{"formula": "AlInS3", "sg": "P6_3/mmc", "xc": "PBEsol", "volume of the unit cell (10 atoms) [Å³]": 204.1}
{"formula": "Pt2CuAl", "sg": "P4/mmm", "xc": "TM", "volume of the unit cell (4 atoms) [Å³]": 54.29}